Computed values

Bi2IrMg6 (P31m), substitutional Mn impurity at the Ir site (Mn_Ir), 1 of 6 replaced
functional: MACE-MPA-0 (machine-learned potential)
energy of substitution: 2.35 eV

AgAsKRb (Ama2)
functional: r2SCAN+rVV10
absolute value of the nuclear quadrupole coupling constant of arsenic: 51.1 MHz
As NQR frequency ν_NQR (highest line): 27.7 MHz

CaCdP2Sr (Cmc21), at T = 600 K
functional: r2SCAN+rVV10
ω at 50% κph accumulation: 44 cm^-1
ω at 90% κph accumulation: 126 cm^-1

CuGa4RhSc2 (Amm2)
functional: DFT-r2SCAN
n(Sc 3d) per atom summed over filled states: 1.8
occupied Sc 3d band center relative to the Fermi level: -1.98 eV
n(Rh 4d) per atom summed over filled states: 8.4
occupied Rh 4d band center relative to the Fermi level: -2.73 eV
n(Cu 3d) per atom summed over filled states: 9.6
occupied Cu 3d band center relative to the Fermi level: -3.68 eV

C12H12BiBr3N2 (P-1)
functional: r2SCAN+rVV10
volume per atom: 12.8 Å³ per atom

Ga3RhSc (Pnma)
functional: DFT-r2SCAN
volume per atom: 17.2 Å³ per atom

Hg2K3 (Immm)
functional: DFT-r2SCAN
ε2^inter(3 eV): 0.99
ε2^inter(5 eV): 2.0

alpha-BaP2Zn2
functional: DFT-r2SCAN
electron effective mass: 0.38 mₑ

Ca2Pt4ScSi3 (P-4m2)
functional: DFT-r2SCAN
volume per atom: 18.3 Å³ per atom

O9Pb3Ti2Zr (Pmm2), substitutional Mn impurity at the Zr site (Mn_Zr)
functional: r2SCAN with HSE06 band edges
remark: further charges may be stable
transition level ε(+/0) measured from the VBM: 0.26 eV
transition level ε(+/0) measured down from the CBM: 3.13 eV
transition level ε(0/-) measured from the VBM: 1.68 eV
transition level ε(0/-) measured down from the CBM: 1.71 eV
transition level ε(-/2-) measured from the VBM: 2.27 eV
transition level ε(-/2-) measured down from the CBM: 1.12 eV

Mg2MoO8Sc2W (C2/m), +1.5% strain applied along the [010] axis
functional: DFT-HSE06
remark: not the ground state
volume per atom: 11.7 Å³ per atom

Al6PSb5 (P3m1)
functional: DFT-HSE06
theoretical Eg: 0.76 eV

LaCdAl (C2/m)
functional: DFT-r2SCAN
volume per atom: 25.8 Å³ per atom

film of Ba on In2AsP (110)
functional: r2SCAN with HSE06 band edges
remark: this method failed a lab check: a barrier's change between two contacts on one III–V crystal; this method failed a lab check: a barrier's change between two nitrides or other such compounds on Si or Ge
electron Schottky barrier: -0.108 eV
hole Schottky barrier: 0.859 eV

C6H6BNO4 (P21/c)
functional: r2SCAN+rVV10
Vzz at the B nucleus: 3.00 ×10²¹ V/m²
B-site field-gradient asymmetry parameter: 0.36
absolute value of the nuclear quadrupole coupling constant of boron: 2.95 MHz
B NQR frequency ν_NQR (highest line): 1.51 MHz
Vzz at the N nucleus: -2.81 ×10²¹ V/m²
N-site field-gradient asymmetry parameter: 0.15

1T-NbTe2 (P-3m1), no spin
functional: r2SCAN+D4
ρ_calc: 7.01 g cm⁻³
D(EF): 0.663 per eV per atom
experiment: NbTe2 (hexagonal): density = 7.6 g/cm³ (298 K)